r2SCAN meta-GGA run on Ni13Dy3B2 [P6/mmm] (remark: 4f moments left out; the magnetic order is undecided) finished: magnetic moment per formula unit = 0.00 μB